ZnHgTe2 in I-42d, #122 by r2SCAN+rVV10 → volume of the conventional unit cell 498.7 Å³, number of atoms in the cell 16
GaInS2 in P-6m2, #187 by PET-MAD-S 1.6+D3(BJ) (machine-learned potential) → volume of the conventional unit cell 190.5 Å³, number of atoms in the cell 8
CaTlLiF6 in P42nm, #102 by r2SCAN → volume of the conventional unit cell (18 atoms) 252.9 Å³, volume per atom 14.05 Å³
SiGe4 in R3m, #160 by PBEsol → volume of the conventional unit cell (hexagonal axes) 665.4 Å³, number of formula units Z 6